Computed values

crystal	space group	case	functional	E_ads(H) on an anion [eV]
Ti2WO6	P-31m	(11-1) surface	r²SCAN+U	-0.15